Computed values

When RhCu2Al in F-43m is calculated with RPA@r2SCAN, the formation energy is -0.38 eV per atom.
When In0.875Ga0.125As/In0.1875Al0.8125As0.4375Sb0.5625 on In0.625Al0.375As(001) is calculated with HSE06 with spin–orbit coupling, the electron barrier from the first layer into the second is 1.17 eV, the hole barrier from the first layer into the second is -0.0740 eV, the calculated first layer's gap is 0.362 eV and the calculated second layer's gap is 1.46 eV.
We ran r2SCAN on Ho2Mn12P7 in P-6 and found that its nearest neighbours (Mn–P) is 2.30 Å and its nearest neighbours (Ho–P) is 2.86 Å.
When VRh in P2/m ((001)-plane biaxial strain: +1%) is calculated with r2SCAN, the longest distance from V to its first shell of neighbours is 2.781 Å and the strain normal to the (001) plane is -0.789 %.